First-principles data

| formula | space group | system | theory | calculated E<sub>g</sub> [eV] | lab value |
|---|---|---|---|---|---|
| HZO | Cmmm, No. 65 | - | DSH | 6.26 | - |
| rhombohedral rhenium diboride | R-3m, No. 166 | - | HSE06 | 0.00 | - |
| rhombohedral TiMgN<sub>2</sub> | R-3m, No. 166 | no spin | r2SCAN | 0.64 | - |
| NaZn2InTe4 | I-42m | - | r2SCAN+rVV10 | 1.48 | - |
| tetragonal Be<sub>4</sub>RbAs<sub>3</sub> | P4/mmm, No. 123 | - | HSE06 | 1.09 | - |
| tetragonal InCuPt<sub>2</sub> | P4/mmm, No. 123 | - | HSE06 | 0.00 | - |
| hexagonal SnGe<sub>5</sub> | P6<sub>3</sub>mc, No. 186 | - | HSEsol | 0.00 | - |
| monoclinic Y<sub>4</sub>Te<sub>3</sub>Se<sub>2</sub>S<sub>2</sub> | C2/m, No. 12 | - | HSE06 | 2.08 | - |
| rhombohedral RhSc<sub>3</sub>O<sub>6</sub> | R-3, No. 148 | - | HSE06 | 3.85 | - |
| monoclinic Zn<sub>4</sub>IrMn | C2/m, No. 12 | +1.5% uniaxial strain along [100] | HSE06 | 0.00 | - |
| monoclinic Bi<sub>2</sub>SrBaO<sub>2</sub>Te<sub>3</sub> | Cm, No. 8 | on the lattice of BaSrBi2O2Se3 | HSE06 | 1.24 | - |
| Sr2CmOsO6 | P21/c | - | HSE06 | 1.94 | - |
| spinel Ni<sub>2</sub>MgO<sub>4</sub> | - | - | HSEsol | 0.00 | - |
| rock-salt CdS | Fm-3m | - | HSE06 | 1.23 | CdS (P63mc): band gap 2.53 eV (298 K) |
| tetragonal InCd<sub>8</sub>Hg<sub>4</sub>Mg<sub>3</sub>S<sub>16</sub> | P-4m2, No. 115 | - | HSEsol | 0.00 | - |
| SrY2Se2S2 | P2 | 2 + 2 superlattice | MS2 | 1.70 | - |